Crystal, Symmetry, Case, Functional, Computed minimum direct band gap [eV]
CdZn2Se3, P31m, -, PBEsol, 0.878
ordered Ga0.5Al0.5N, Pmmn, at 2 GPa, HSE06, 3.897